Task: estimate the r²SCAN+D3(BJ) result for silicon ditelluride (Ibam) (+1.5% biaxial strain parallel to (001)).
Answer: theoretical direct band gap 0.570 eV

Q: What does DFT (LDA) give for elemental chlorine (Pbca) (at p = 4 GPa)?
A: The theoretical direct band gap is 0.720 eV.

Task: estimate the DFT-PBEsol result for B5N2P2As (I-4m2) (at 2.5 GPa) (remark: doubtful: the gap is so narrow that the bands may be crossed or inverted).
Answer: theoretical direct band gap 0.056 eV

Measurements on ZnGeP2 (I-42d) find a smallest direct gap of 2.34 eV (chalcopyrite, 298 K, at Gamma).
Q: What does HSE12 give for chalcopyrite zinc germanium diphosphide (I-42d)?
A: The theoretical direct band gap is 2.280 eV.

Task: estimate the HSE06+D3 result for SnH2F2 (C2/c) (at 2 GPa) (remark: doubtful: it relaxed to a cell whose proportions differ from the given one's by over 8%).
Answer: theoretical direct band gap 7.030 eV and reciprocal of the direction-averaged inverse hole effective mass 0.916 mₑ

Q: What does DFT-PBEsol give for AlHg<sub>2</sub>NaS<sub>4</sub> (I-42m)?
A: The theoretical direct band gap is 1.058 eV.

Q: What does HSEsol give for Na<sub>2</sub>Rb<sub>3</sub>I<sub>5</sub> (Immm)?
A: The theoretical direct band gap is 4.219 eV.

Task: estimate the DFT-HSE06 result for Ba2MgN6C6O6 (R-3).
Answer: theoretical direct band gap 5.747 eV

Task: estimate the B3LYP+SOC result for SnSrNa<sub>2</sub>Cl<sub>6</sub> (R3).
Answer: theoretical direct band gap 5.072 eV, Hill shear modulus 8.63 GPa, VRH-averaged elastic modulus E 22.73 GPa, elastic stiffness coefficient c<sub>11</sub> 32.26 GPa, elastic stiffness coefficient c<sub>12</sub> 16.48 GPa and elastic stiffness coefficient c<sub>13</sub> 15.27 GPa

Q: What does evGW@r²SCAN give for bismuth(III) fluoride (Cmcm)?
A: The theoretical direct band gap is 7.912 eV and the median of the optical transition energies is 11.34 eV.

Task: estimate the r²SCAN0 result for AlRhF6 (R-3).
Answer: theoretical direct band gap 5.769 eV

Task: estimate the DFT-HSE06 result for gallium(II) oxide (Immm).
Answer: theoretical direct band gap 3.075 eV